crystal & symmetry & functional & result \\
\hline
La2MgSnTe6 & Pm & r²SCAN+rVV10 & unit-cell volume (80 atoms) 2586 Å³ \\
zinc metasilicate & Imm2 & SevenNet-l3i5+D3(BJ) (machine-learned potential) & unit-cell volume 176.9 Å³; number of formula units Z 4 \\
Na2Mg2NiAl22Ti2O41 & C2/m & DFT-r2SCAN & unit-cell volume (Z = 2) 1380 Å³ \\
LiMg$_{2}$AlSe$_{4}$ & I$\bar{4}$ & DFT-PBEsol & unit-cell volume (16 atoms) 390.2 Å³ \\
ordered CsSn$_{0.5}$Ge$_{0.5}$Br$_{3}$ & P4/m & SevenNet-l3i5 (machine-learned potential) & unit-cell volume 379.1 Å³; number of atoms in the cell 10; volume per atom 37.91 Å³ \\
VWRhAg & Pmmm & HSE12 & unit-cell volume (Z = 1) 58.00 Å³ \\
CaScAs & I4/mmm & DFT-r2SCAN & unit-cell volume 285.6 Å³; number of formula units Z 4 \\
Na$_{2}$CdGeS$_{4}$ & Pmn2$_{1}$ & r²SCAN+rVV10 & unit-cell volume (16 atoms) 395.8 Å³ \\
Mg$_{4}$Zn$_{3}$Se$_{5}$Te$_{2}$ & R3m & DFT-PBEsol & unit-cell volume (hexagonal axes, Z = 3) 874.8 Å³ \\
CaMgSe$_{2}$ & Cmcm & TM & unit-cell volume 400.8 Å³; number of atoms in the cell 16 \\
ordered Cd$_{0.25}$Zn$_{0.75}$O & P3m1 & DFT-PBE & unit-cell volume (16 atoms) 211.9 Å³; volume per atom 13.24 Å³ \\
TaNbC$_{2}$ & Pmm2 & PET-OMat-S (machine-learned potential) & unit-cell volume 46.71 Å³; number of formula units Z 1 \\
CoNi4Si10 & I4/m & DFT-PBEsol & unit-cell volume 385.0 Å³; number of atoms in the cell 30 \\
CrZr$_{27}$Te$_{26}$ & Amm2 & DFT-r2SCAN & unit-cell volume (108 atoms) 2615 Å³ \\
cesium dithionate & P6$_{3}$mc & r²SCAN+rVV10 & unit-cell volume (Z = 2) 384.2 Å³ \\
LaPd2Ge2 & I4/mmm & DFT-r2SCAN & unit-cell volume 194.9 Å³; number of atoms in the cell 10 \\
hexagonal-diamond germanium & - & GFN1-xTB (tight binding) & unit-cell volume 97.38 Å³; number of atoms in the cell 4; volume per atom 24.35 Å³ \\
MgS$_{2}$ & R$\bar{3}$m & HSE03 & unit-cell volume (hexagonal axes, 9 atoms) 183.9 Å³ \\
BiCuO2 & P21/m & DFT-PBE & unit-cell volume 136.4 Å³; number of formula units Z 2 \\
TiSn$_{3}$O$_{8}$ & P3m1 & rigid-ion Morse (force field) & unit-cell volume (12 atoms) 329.5 Å³; volume per atom 27.46 Å³ \\
YbCu$_{4}$Ga$_{8}$ & I4/mmm & DFT-r2SCAN & unit-cell volume 393.9 Å³; number of formula units Z 2 \\
TlCu$_{2}$O$_{4}$ & C2/c & DFT-r2SCAN & unit-cell volume (28 atoms) 305.8 Å³ \\
W2B & I4/mcm & DFT-r2SCAN & unit-cell volume 147.1 Å³; number of atoms in the cell 12; volume per atom 12.26 Å³ \\
K$_{2}$Cu$_{3}$P$_{2}$ & R$\bar{3}$m & DFT-HSE06 & unit-cell volume (hexagonal axes) 566.4 Å³; number of formula units Z 3; volume per atom 26.97 Å³ \\